Calculated properties

| crystal | symmetry | method | current-weighted electron mean free path at 300 K [nm] | magnitude of the current spin polarization [%] |
|---|---|---|---|---|
| TlCrTe₂ | P3̄m1, no. 164 | DFT (PBEsol) | 4.5 | 0.0 |